Computed values

According to r2SCAN meta-GGA, ordered CaSn$_{0.5}$Ge$_{0.5}$ in Amm2 has a Sn 5s orbital occupancy per atom of 1.6, an occupied Sn 5s band centre relative to E$_{F}$ of -7.71 eV, a Sn 5p orbital occupancy per atom of 3.5, an occupied Sn 5p band centre relative to E$_{F}$ of -2.51 eV, a Ge 4s orbital occupancy per atom of 1.6 and an occupied Ge 4s band centre relative to E$_{F}$ of -8.57 eV. According to r2SCAN+U+rVV10, Mn$_{3}$LiCl$_{8}$ in C2/m has a d$_{NN}$(Mn–Cl) of 2.36 angstrom and a d$_{NN}$(Li–Cl) of 2.53 angstrom. According to r2SCAN+rVV10, C12H14N2NiO4 in C2/c has a principal EFG component V$_{zz}$ at the N site of -6.86 ×10²¹ V/m², an asymmetry parameter η of the N EFG tensor of 0.39, a N quadrupolar coupling constant C$_{Q}$ (absolute value) of 3.39 MHz, a highest pure quadrupole resonance frequency of nitrogen of 2.88 MHz, a principal EFG component V$_{zz}$ at the Ni site of -1.16 ×10²¹ V/m² and an asymmetry parameter η of the Ni EFG tensor of 0.01. At the r2SCAN+U level, CaMo(BO3)2 in C2/c shows an E above hull of 67 meV atom⁻¹ and a mass density of 3.80 g cm⁻³. At the DFT (PBEsol) level, HgCdMg$_{2}$S$_{2}$Se$_{2}$ in Pmm2 (-1.5% (010) biaxial strain) shows a lowest optical phonon frequency at Γ (imaginary shown as negative) of 30.23 cm⁻¹. According to r2SCAN meta-GGA, TiNb$_{3}$C$_{2}$Ge$_{2}$ in P3m1 has an a of 3.200 angstrom, a length of lattice vector c of 12.71 angstrom, a mass density of 7.303 g cm⁻³, an average distance from each atom to its closest neighbor of 2.316 angstrom and a separation of the closest pair of atoms of 2.153 angstrom. At the rVV10 level, Pb$_{2}$P$_{2}$Te$_{5}$ in P-3m1 (remark: doubtful: the gap is so narrow that the bands may be crossed or inverted) shows a calculated minimum direct band gap of 0.201 eV. At the r2SCAN meta-GGA level, Hf3Au4Sn4 in I-42m shows an atomic volume of 23.9 Å3/atom. At the r2SCAN meta-GGA level, ScCoIrAl in F-43m shows an imaginary part of the interband dielectric function at 3 eV of 8.9 and an imaginary part of the interband dielectric function at 5 eV of 12. According to r2SCAN meta-GGA, a (100)-oriented Ru$_{2}$ScSr$_{6}$O$_{12}$ surface in C2/m (outermost layer half a layer of O, subsurface O) has a directionally averaged tensile surface stress of -0.5 N/m. At the HSE06 hybrid DFT level, Ga$_{8}$In$_{4}$Zn$_{2}$Li$_{6}$Se$_{12}$S$_{5}$ in P-3m1 shows a calculated smallest direct band-gap energy E$_{g}$,dir of 1.33 eV and a calculated band gap including spin-orbit coupling of 1.31 eV. According to r2SCAN meta-GGA, Cu$_{2}$AuLa in Amm2 has an atomic volume of 19.1 Å3/atom. At the r2SCAN meta-GGA level, TlLu$_{3}$C in Pm-3m shows an imaginary part of the interband dielectric function at 3 eV of 18 and an imaginary part of the interband dielectric function at 5 eV of 8.1. According to r2SCAN+rVV10 with HSE06 band edges, LaPt$_{2}$ (111)/MgV$_{2}$O$_{6}$ (001) (remark: this method failed a lab check: a barrier's change between two metals on one substrate) has a barrier height Φ$_{Bn}$ of 0.48 eV and a barrier height Φ$_{Bp}$ of 3.50 eV. At the G0W0+BSE level, tetragonal perovskite lead titanate (+2% biaxial strain parallel to (110), zero out-of-plane strain) shows a ground-state direct-exciton binding energy of 0.361 eV and a refractive index n at 589 nm with electron-hole interaction of 2.385. Experimentally, unstrained PbTiO3 (P4mm) has a refractive index of 2.6977 (at 589 nm). At the r2SCAN with HSE06 band edges level, a Nd-for-Tb substitution in SnCuTb$_{3}$S$_{7}$ in P6$_{3}$ (growth conditions giving the lowest defect formation energy) (remark: further charges may be stable) shows a defect formation energy at the valence band maximum (q = +2) of 0.49 eV, a defect formation energy at the valence band maximum (q = +1) of -0.16 eV and a defect formation energy at the valence band maximum (q = 0) of 0.01 eV. According to HSE06 hybrid DFT, a (100)-oriented MgTi$_{2}$O$_{10}$P$_{2}$ surface in P2$_{1}$/c (outermost layer half a layer of Mg, subsurface O, from the bulk band edges) has a conduction band minimum below the vacuum level of 4.42 eV. According to r2SCAN meta-GGA, Ga$_{2}$Pd$_{8}$Te in C2/m has a Pd 4d PDOS at E$_{F}$ (states/eV/Pd atom) of 0.33, a Ga 4s PDOS at E$_{F}$ (states/eV/Ga atom) of 0.071, a Ga 4p PDOS at E$_{F}$ (states/eV/Ga atom) of 0.38, a Te 5s PDOS at E$_{F}$ (states/eV/Te atom) of 0.092 and a Te 5p PDOS at E$_{F}$ (states/eV/Te atom) of 0.54. According to r2SCAN meta-GGA, FeCuZn in I4mm has a calculated band gap of 0.00 eV. According to r2SCAN meta-GGA, zinc gallium selenide in Fd-3m (uniaxial strain ∥ [110]: -4.5%) has an atomic volume of 21.5 Å3/atom. According to r2SCAN+rVV10, a (-111)-oriented C$_{4}$H$_{14}$Br$_{4}$N$_{2}$Pb surface in P-1 (outermost layer Br, subsurface HBr, 4 H, H$_{2}$Br, H, C, HBr, N and C$_{2}$NH$_{3}$, from the bulk band edges) has a conduction band minimum below the vacuum level of 3.20 eV. According to r2SCAN+rVV10, Ca$_{5}$As$_{8}$ in C2/m has a single-crystal elastic constant C46 of 12.3 GPa. According to r2SCAN+U+rVV10, WK$_{3}$Br$_{2}$Cl$_{6}$ in C2/m has a spontaneous magnetization of 0.031 T. At the r2SCAN+rVV10 level, a self-trapped hole polaron in monoclinic Sr2ZnBiP in P21/m, no. 11 (remark: no self-trapped carrier was found) shows a self-trapping energy of 0.00 eV. At the r2SCAN meta-GGA level, Pt$_{2}$CoFe in P4/mmm shows a mass density of 15.36 g cm⁻³, a cohesive energy per atom of 5.48 eV/atom and an electronic density of states at the Fermi level N(E$_{F}$) of 0.419 per eV per atom. According to r2SCAN meta-GGA, SnGaEu in P6$_{3}$/mmc has a bulk modulus B$_{0}$ of 47 GPa. According to r2SCAN meta-GGA, Y2Pt12Si7 in P-3 has a L* of 75, a colour parameter a* of 3, a CIELAB b* (+ yellow, − blue) of 4 and a chroma C* of 5. At the r2SCAN+rVV10 level, BiAs$_{2}$Te$_{3}$ in P-3m1 shows a net spin moment of 0.00 μB/atom. According to r2SCAN+rVV10, Pd$_{2}$GeO$_{6}$ in C2/m (T = 300 K) has a cutoff frequency for 50% of the phonon heat transport of 101 cm⁻¹ and a cutoff frequency for 90% of the phonon heat transport of 227 cm⁻¹. According to r2SCAN meta-GGA, La6BiO12 in R-3 has a mass density of 6.51 g cm⁻³. According to r2SCAN meta-GGA, TiSnGeO6 in P-31c has a max. polar LO freq. of 767 cm⁻¹. According to r2SCAN+rVV10, C$_{12}$H$_{34}$Cl$_{6}$O$_{14}$Tb$_{2}$ in P-1 has an O 2p orbital occupancy per atom of 4.7, an oxygen 2p band centre (filled states only, valence band top at zero) of -3.90 eV, a Cl 3p orbital occupancy per atom of 5.6 and a chlorine 3p band centre (filled states only, valence band top at zero) of -0.84 eV.